* CuKF2 (I-42d, No. 122): PBEsol lowest ω_opt(Γ) (< 0 if imaginary) -209.7 cm-1
* ordered Hf0.25Zr0.75Au2 (Immm, No. 71): PBEsol lowest ω_opt(Γ) (< 0 if imaginary) 36.52 cm-1
* Al4NP3 (R3m, No. 160): r2SCAN lowest ω_opt(Γ) (< 0 if imaginary) 89.00 cm-1
* Ga2IrSc (Cmcm, No. 63), -1.5% uniaxial strain parallel to [010]: r2SCAN lowest ω_opt(Γ) (< 0 if imaginary) 73.05 cm-1
* Rb2H2Te (C2/c, No. 15): PET-OMat-S (machine-learned potential) lowest ω_opt(Γ) (< 0 if imaginary) 42.57 cm-1
* ordered Cd0.8Hg0.2Se0.2Te0.8 (I-4, No. 82), -1.2% uniaxial strain parallel to [110]: HSE06 lowest ω_opt(Γ) (< 0 if imaginary) 34.86 cm-1
* wolframite-type TaInO4, +1% uniaxial strain parallel to [010]: r2SCAN lowest ω_opt(Γ) (< 0 if imaginary) 107.5 cm-1, one-third of the trace of the high-frequency dielectric tensor 4.493, long-wavelength index of refraction (isotropic average) 2.120
* Zn4SSeTe2 (I-42m): Stillinger-Weber (force field) lowest ω_opt(Γ) (< 0 if imaginary) 104.0 cm-1